[r²SCAN+U+rVV10] Ni2NdSbO6 in #12 (remark: 4f moments left out): magnetic moment = 0.00 μB/formula unit
[M06-SX] LiP2VS6 in #13 (remark: not the ground state): magnetic moment = 2.0 μB/formula unit